Simulation summary

Q: What does r2SCAN+rVV10 shifted to the HSE06 gap give for C10H10N4NiS4 in C2/c?
A: The calculated offset of the absorption onset above the band gap is 0.01 eV, the absorption threshold for vertical transitions at α = 10 μm⁻¹ is 1.79 eV and the limiting efficiency of a 0.5-micrometre-thick solar cell based on the direct absorption spectrum is 21.1 %.

Task: estimate the r2SCAN shifted to the HSE06 gap result for Li5CoN2Br in P4/mmm.
Answer: calculated offset of the absorption onset above the band gap 0.20 eV, absorption threshold for vertical transitions at α = 10 μm⁻¹ 3.85 eV, direct-transition absorption coefficient α(589 nm) 0.00 per μm and limiting efficiency of a 0.5-micrometre-thick solar cell based on the direct absorption spectrum 5.7 %

Task: estimate the r2SCAN+U shifted to the HSE06 gap result for Ca1 Mn2 O12 Si4 in P1, no. 1.
Answer: calculated offset of the absorption onset above the band gap 0.06 eV, absorption threshold for vertical transitions at α = 10 μm⁻¹ 5.02 eV, direct-transition absorption coefficient α(589 nm) 0.00 per μm and limiting efficiency of a 0.5-micrometre-thick solar cell based on the direct absorption spectrum 8.9 %

Task: estimate the r2SCAN+U shifted to the HSE06 gap result for Co1 O12 Re2 Sr4 in R-3m, no. 166.
Answer: calculated offset of the absorption onset above the band gap 0.24 eV, absorption threshold for vertical transitions at α = 10 μm⁻¹ 2.53 eV, direct-transition absorption coefficient α(589 nm) 0.00 per μm and limiting efficiency of a 0.5-micrometre-thick solar cell based on the direct absorption spectrum 15.3 %

Task: estimate the r2SCAN+rVV10 shifted to the HSE06 gap result for Cl1 Ga1 Hg1 Te1 in P3m1, no. 156.
Answer: calculated offset of the absorption onset above the band gap 0.24 eV, absorption threshold for vertical transitions at α = 10 μm⁻¹ 2.77 eV, direct-transition absorption coefficient α(589 nm) 0.00 per μm and limiting efficiency of a 0.5-micrometre-thick solar cell based on the direct absorption spectrum 11.9 %

Task: estimate the r2SCAN+rVV10 shifted to the HSE06 gap result for KPm2AgS4 in Cmcm (remark: 4f levels left out).
Answer: calculated offset of the absorption onset above the band gap 0.38 eV, absorption threshold for vertical transitions at α = 10 μm⁻¹ 3.46 eV, direct-transition absorption coefficient α(589 nm) 0.00 per μm and limiting efficiency of a 0.5-micrometre-thick solar cell based on the direct absorption spectrum 9.7 %

Q: What does r2SCAN+rVV10 shifted to the HSE06 gap give for Br11 Cs1 Nb4 in Pmma, no. 51?
A: The calculated offset of the absorption onset above the band gap is 0.19 eV, the absorption threshold for vertical transitions at α = 10 μm⁻¹ is 1.43 eV, the direct-transition absorption coefficient α(589 nm) is 2.6 per μm and the limiting efficiency of a 0.5-micrometre-thick solar cell based on the direct absorption spectrum is 26.2 %.

Task: estimate the r2SCAN shifted to the HSE06 gap result for Mg2 S8 Sc3 V1 in R-3m, no. 166.
Answer: calculated offset of the absorption onset above the band gap 0.17 eV, absorption threshold for vertical transitions at α = 10 μm⁻¹ 3.46 eV, direct-transition absorption coefficient α(589 nm) 0.00 per μm and limiting efficiency of a 0.5-micrometre-thick solar cell based on the direct absorption spectrum 15.0 %